DFT results

KNa2ThF8 (potassium sodium thorium fluoride) (I-4m2, #119) by HSE06 => calculated bandgap Eg for a single spin orientation 9.39 eV
Ag3HfF8 (silver hafnium fluoride) (Pm-3m, #221) by HSE06 => calculated bandgap Eg for a single spin orientation 4.99 eV
Mn3OF5 (P-1, #2) by HSE06 => calculated bandgap Eg for a single spin orientation 6.34 eV
Cs2V3MoF12 (R-3m) by HSE06 => calculated bandgap Eg for a single spin orientation 8.60 eV
Rb2TmTe3O12 (R-3m, #166) by HSE06 (remark: 4f levels left out) => calculated bandgap Eg for a single spin orientation 3.71 eV
Cs4NaMn3Br12 (Im-3m) by HSE06 => calculated bandgap Eg for a single spin orientation 4.63 eV
CuPt2RhO6 (copper platinum rhodium oxide) (Cmmm, #65) by HSE06 => calculated bandgap Eg for a single spin orientation 1.35 eV
AgV6O15 (silver vanadium oxide) (Cm, #8) by HSE06 => calculated bandgap Eg for a single spin orientation 2.61 eV